[r2SCAN] cubic Rb3BiO3 [P213, no. 198]: energy above hull = 0.0 meV/atom, cohesive energy = 3.34 eV/atom, density = 5.03 g/cm³, formation energy with spin-orbit coupling = -1.430 eV/atom